Simulation summary

## AlScY2N4 in R-3m, no. 166
revPBE results
volume of the unit cell (hexagonal axes): 300.9 Å³
number of atoms in the cell: 24

## AlGa2N3 in P3m1, no. 156
AM05 results
volume of the unit cell (6 atoms): 66.33 Å³

## TcNa2RbO4 in I-4, no. 82
DFT (PBEsol) results
volume of the unit cell (Z = 2): 268.0 Å³
volume per atom: 16.75 Å³

## RuCs3O5 in Ibam, no. 72
r2SCAN meta-GGA results
volume of the unit cell: 831.6 Å³
number of atoms in the cell: 36

## cubic In2CdS4
HSEsol results
volume of the unit cell: 1261 Å³
number of formula units Z: 8

## NbMoSe4 in P-6m2, no. 187
PBE+D3(BJ) results
volume of the unit cell (6 atoms): 122.4 Å³
volume per atom: 20.39 Å³

## CaAg2La in Fm-3m
DFT (PBEsol) results
volume of the unit cell: 403.8 Å³
number of atoms in the cell: 16

## Pt3SeS3Te2 in P3m1, no. 156
rev-vdW-DF2 results
volume of the unit cell (Z = 1): 184.2 Å³

## Ba5Bi3 in P63/mcm
DFT (PBEsol) results
volume of the unit cell (16 atoms): 696.9 Å³

## MgCaSrSe3 in C2/c, no. 15
PET-OMat-S (machine-learned potential) results
volume of the unit cell: 631.3 Å³
number of formula units Z: 4

## TlLaI in P-3m1, no. 164
DFT-LDA results
volume of the unit cell: 211.3 Å³
number of atoms in the cell: 6

## Zn3CdS2Te2 in P-4m2, no. 115
RPBE results
volume of the unit cell: 216.1 Å³
number of formula units Z: 1

## BaTiO3 in Amm2
r2SCAN meta-GGA results
volume of the unit cell (10 atoms): 130.3 Å³

## cubic perovskite Rh3YB
DFT-LDA results
volume of the unit cell: 70.05 Å³
number of atoms in the cell: 5

## AuLi3O in Pm-3m, no. 221
r²SCAN+rVV10 results
volume of the unit cell (5 atoms): 59.55 Å³

## AuIn2PSe2 in I-4m2
r²SCAN+rVV10 results
volume of the unit cell: 319.8 Å³
number of atoms in the cell: 12